Computed values

Formula	Space group	Theory	Result
YPuS3	Pnma	r2SCAN	E_hull 2 meV/atom; atomisation energy per atom 5.53 eV atom⁻¹; density ρ 6.41 g cm⁻³; E_form (SOC) -2.269 eV atom⁻¹
Ge3 Sr7	P63mc, no. 186	r2SCAN	E_hull 61 meV/atom; atomisation energy per atom 2.94 eV atom⁻¹; density ρ 3.60 g cm⁻³
C16H20Cl2N4O4	C2, no. 5	r²SCAN+rVV10	E_hull 168 meV/atom; atomisation energy per atom 4.77 eV atom⁻¹; density ρ 1.52 g cm⁻³
In1 Nb1 O4	C2/m, no. 12	r2SCAN	E_hull 45 meV/atom; atomisation energy per atom 5.83 eV atom⁻¹; density ρ 5.26 g cm⁻³
Ag1 Ca1 Cu1 F6	P-31c, no. 163	r2SCAN	E_hull 65 meV/atom; atomisation energy per atom 3.99 eV atom⁻¹; density ρ 4.34 g cm⁻³
Y6C3Te	P21/m	r2SCAN	E_hull 56 meV/atom; atomisation energy per atom 5.62 eV atom⁻¹; density ρ 5.23 g cm⁻³; E_form (SOC) -0.636 eV atom⁻¹
O4 Pb1 U1	Pbcm, no. 57	r2SCAN	E_hull 0.0 meV/atom; atomisation energy per atom 5.95 eV atom⁻¹; density ρ 9.20 g cm⁻³; E_form (SOC) -2.650 eV atom⁻¹
Pb5I2F8	R3m	r²SCAN+rVV10	E_hull 48 meV/atom; atomisation energy per atom 3.89 eV atom⁻¹; density ρ 8.03 g cm⁻³; E_form (SOC) -2.064 eV atom⁻¹
C14H14BrNO	P-1, no. 2	r²SCAN+rVV10	E_hull 166 meV/atom; atomisation energy per atom 4.97 eV atom⁻¹; density ρ 1.63 g cm⁻³
Fe1 Lu1 O6 Sr3	R-3c, no. 167	r²SCAN+U	E_hull 20 meV/atom; density ρ 6.30 g cm⁻³
Rb4SiSe4	P42/nmc	r²SCAN+rVV10	E_hull 20 meV/atom; atomisation energy per atom 3.35 eV atom⁻¹; density ρ 3.63 g cm⁻³
Se4 Sn1 Sr2	P21/m, no. 11	r²SCAN+rVV10	E_hull 51 meV/atom; atomisation energy per atom 4.10 eV atom⁻¹; density ρ 4.85 g cm⁻³; E_form (SOC) -1.501 eV atom⁻¹
H10 N2 O8 P2	P21/c, no. 14	r²SCAN+rVV10	E_hull 63 meV/atom; atomisation energy per atom 4.14 eV atom⁻¹; density ρ 2.09 g cm⁻³
K2AgRhF6	Fm-3m	r2SCAN	E_hull 16 meV/atom; atomisation energy per atom 3.77 eV atom⁻¹; density ρ 4.21 g cm⁻³
Bi1 In2 O8 Sb1	Cmmm, no. 65	r2SCAN	E_hull 31 meV/atom; atomisation energy per atom 4.20 eV atom⁻¹; density ρ 7.43 g cm⁻³; E_form (SOC) -1.456 eV atom⁻¹
TlPbNpBr6	P-31c	r²SCAN+U	E_hull 38 meV/atom; density ρ 5.21 g cm⁻³
C8H5FeNO2S	P-1, no. 2	r²SCAN+rVV10	E_hull 341 meV/atom; atomisation energy per atom 5.23 eV atom⁻¹; density ρ 1.82 g cm⁻³
C12H12Br4O2	C2/c, no. 15	r²SCAN+rVV10	E_hull 233 meV/atom; atomisation energy per atom 4.53 eV atom⁻¹; density ρ 2.38 g cm⁻³
Ba4SrSn5O15	P4/mmm	r2SCAN	E_hull 7 meV/atom; atomisation energy per atom 5.21 eV atom⁻¹; density ρ 7.00 g cm⁻³; E_form (SOC) -2.454 eV atom⁻¹
Al6 Am4 O12 Se1	I-43m, no. 217	r2SCAN	E_hull 9 meV/atom; atomisation energy per atom 6.01 eV atom⁻¹; density ρ 5.84 g cm⁻³; E_form (SOC) -3.054 eV atom⁻¹
Cs2Rb3KBr6	C2/m	r²SCAN+rVV10	E_hull 26 meV/atom; atomisation energy per atom 3.14 eV atom⁻¹; density ρ 3.46 g cm⁻³
C12H11NO3	P-1, no. 2	r²SCAN+rVV10	E_hull 204 meV/atom; atomisation energy per atom 5.10 eV atom⁻¹; density ρ 1.50 g cm⁻³
Cl7 Li3 Pu1	Cm, no. 8	r²SCAN+U	E_hull 41 meV/atom; density ρ 3.01 g cm⁻³
Br6 Cr1 K2 Li1	P-3m1, no. 164	r²SCAN+U+rVV10	E_hull 1 meV/atom; density ρ 3.60 g cm⁻³